crystal; space group; theory; E_form [eV per atom]
trigonal Sc2TeO6; P321; DFT-r2SCAN; -2.70
Ba8RhPt3; R-3m; r2SCAN+rVV10; -0.55